Computed values

Crystal  Space group  Theory  Result
germanium nitride  Pmn2_1  r²SCAN  unit cell volume 170.8 Å³; number of formula units Z 2
NiPdIn2  Pmm2  GGA-PBEsol  conventional cell volume 192.8 Å³; number of atoms in the cell 12